Simulation summary

Within r2SCAN+U, tetragonal PaPuO4 (#141) is found to have a magnetic moment of 0.83 μB/atom. Within r²SCAN, rhombohedral CdIn4P4Se(11-20) surface (#160) (film 8.4 angstroms in thickness) is found to have a surface electron affinity of 3.97 eV. Within HSE, Fe10O11F9 (Pm) is found to have a sizes of the largest moments within atomic spheres (Fe) of 3.96 μB and a sizes of the largest moments within atomic spheres (O) of 0.14 μB. Within HSE06 with spin–orbit coupling, tetragonal ordered ZnSn0.5Si0.5As2 (#82) is found to have a undoped conductivity over relaxation time (900 K) of 0.0013 ×10¹⁸ per Ω m s. tetragonal Co2CuAl (#123) (lattice parameters set to Ru2CuAl values) was studied in PET-OMat-S (machine-learned potential), where its bulk modulus equals 80 GPa. cubic Nb3Au (#223) was studied in SCAN, where its longitudinal speed of sound equals 5.11 km/s, its transverse speed of sound equals 2.52 km/s and its Debye temperature equals 318 K. When it is measured, the Debye temperature is 280 K (A15, calorimetric). cubic SrNiO3 was studied in HSE12s (remark: doubtful), where its volume equals 11.2 Å³/atom. Within r²SCAN, MgZn7O8 (Cm) (at 300 K) is found to have a lattice thermal conductivity (a) of 28 W/(m K), a lattice thermal conductivity (b) of 26 W/(m K) and a lattice thermal conductivity (c) of 28 W/(m K). Within r²SCAN, trigonal Ba2SrIn2 (#164) is found to have a reflectance (450 nm) of 49 %, a reflectance (550 nm) of 57 %, a reflectance (633 nm) of 56 % and a reflectance (650 nm) of 58 %. Within HSE, ZnFe2V3O11 (P-1) is found to have a calculated least direct gap of 1.12 eV. Ba2CaCuMn2F14 (C2/c) was studied in r2SCAN+U, where its elastic constant (C11) equals 90.1 GPa, its elastic constant (C12) equals 45.9 GPa, its elastic constant (C13) equals 32.6 GPa, its elastic constant (C22) equals 97.3 GPa, its elastic constant (C23) equals 40.8 GPa and its elastic constant (C33) equals 111 GPa. rhombohedral Ta4Nb3Co6 (#166) was studied in r²SCAN, where its resistivity times mean free path along worst axis equals 18.9 ×10⁻¹⁶ Ω m² and its spin polarisation of current equals -8 %.